Calculated properties

Formula	Symmetry	Method	Result
PdTaNbS6	Cm	PBE+D3(BJ)	cell volume (Z = 2) 333.9 Å³
Sb3O2ClF4	P-1	r2SCAN+rVV10	unit cell volume (Z = 2) 366.4 Å³; volume per atom 18.32 Å³
MgZn2S3	P3m1	DFT (LDA)	volume of the conventional unit cell 117.9 Å³; number of formula units Z 1; volume per atom 19.65 Å³
In4As3P	P-43m	MACE-MPA-0+D3(BJ) (machine-learned potential)	unit-cell volume 223.7 Å³; number of atoms in the cell 8
CuPt-ordered Ga2AsSb	R3m	DFT (PBE)	volume of the conventional unit cell (hexagonal axes) 323.6 Å³; number of atoms in the cell 12
Ca3AsCl3	Pm-3m	r2SCAN+rVV10	cell volume (7 atoms) 186.8 Å³
V4CN3	Pm-3m	DFT (PBEsol)	unit cell volume 68.24 Å³; number of atoms in the cell 8
ZnAg7	Fm-3m	SevenNet-0 (machine-learned potential)	unit cell volume 566.0 Å³; number of atoms in the cell 32
Al5AsSb4	R3m	PET-MAD-S 1.6 (machine-learned potential)	volume of the conventional unit cell (hexagonal axes, 30 atoms) 845.8 Å³
cubic perovskite AgNiF3	Pm-3m	DFT (r2SCAN)	volume of the conventional unit cell (Z = 1) 61.04 Å³
Co3PdC	Pm-3m	HISS	volume of the conventional unit cell 58.16 Å³; number of atoms in the cell 5; volume per atom 11.63 Å³
Sr2SnSbP2	P4mm	PBE+D3(BJ)	cell volume V 169.9 Å³; number of formula units Z 1